formula & space group & theory & spectral width of the indefinite-permittivity range [eV] & mean imaginary dielectric constant ε₂ due to interband transitions at wavelengths of 800 to 2500 nm \\
\hline
La8RuZn2 & C2/m & r2SCAN & 0.00 & 54 \\
Y2RhPtIn4 & Amm2 & r2SCAN & 0.00 & 28 \\
dimolybdenum carbide (Mo2C) & P-3m1 & r2SCAN & 0.00 & 37 \\
LaZrRh2 & P4/mmm & r2SCAN & 0.00 & 36 \\
Sr2Pd5Sn4 & Fmmm & r2SCAN & 0.00 & 35 \\
SrPd2SbAs & P4/nmm & r2SCAN & 0.00 & 40 \\
CaAg2Al2 & I4/mmm & r2SCAN & 0.00 & 25 \\
Mg5Pd2Zn & Pbam & r2SCAN & 0.00 & 46 \\
Y2AgGa9 & P4/mmm & r2SCAN & 0.00 & 66 \\
RbCd2F6 & P-31m & r2SCAN & 0.35 & 2.2 \\
Mg4Rh2SnSi & P-6m2 & r2SCAN & 0.22 & 17 \\
LaC & C2/m & r²SCAN+rVV10 & 0.00 & 23 \\